According to constrained RPA (on r2SCAN's bands without spin), Li₇CuF₉ [P1, no. 1] (bands: r2scan) has a Hubbard parameter U of the frontier d bands in the constrained random-phase approximation of 6.7 eV, a cRPA U/W ratio of the frontier d bands of 100.46 and an energy needed to transfer an electron from one ion to another, normalized by its orbitals' broadening from hopping of 107.45.